Computed values

Calculations on ordered ZrTa1.5Nb0.5N (P4mm, tetragonal) with DFT-r2SCAN yield a unit cell volume (8 atoms) of 123.1 Å³.
Calculations on Re4Al3 (R-3) with DFT-r2SCAN yield a unit cell volume (hexagonal axes) of 593.9 Å³ and a number of atoms in the cell of 42.
With SevenNet-l3i5 (machine-learned potential), we obtain for TiHfCSi (R3m, rhombohedral) a cell volume V (hexagonal axes, 12 atoms) of 172.2 Å³.
Calculations on Ag2InGaTe4 (I-4) with rev-vdW-DF2 yield a unit cell volume of 534.7 Å³ and a number of formula units Z of 2.
Calculations on ZrTi2W (P4/mmm, tetragonal) with DFT-PBEsol yield a conventional cell volume (4 atoms) of 69.88 Å³.
Calculations on BaZnOTe (Cmcm) with DFT-r2SCAN yield a unit-cell volume (Z = 4) of 378.8 Å³ and a volume per atom of 23.68 Å³.
With PET-OMAD-S (machine-learned potential), we obtain for SbTeSe (C2/m, monoclinic) a unit cell volume (Z = 4) of 339.6 Å³.
With DFT-PBEsol, we obtain for VMnFeMg (P-43m, cubic) (remark: doubtful) a volume of the unit cell of 203.6 Å³ and a number of formula units Z of 4.
Calculations on SiS2 (C2221, orthorhombic) with DFT-PBEsol yield a unit-cell volume of 563.7 Å³ and a number of atoms in the cell of 24.
With DFT-PBE, we obtain for Bi3SbPO4Cl (Cm) a unit cell volume (Z = 2) of 383.6 Å³.
With DFT-r2SCAN, we obtain for La3Zn2Ag (P-3m1, trigonal) a unit cell volume (Z = 1) of 161.9 Å³.
Calculations on MgSnTa2O8 (Amm2, orthorhombic) with SevenNet-l3i5 (machine-learned potential) yield a cell volume V (24 atoms) of 340.3 Å³ and a volume per atom of 14.18 Å³.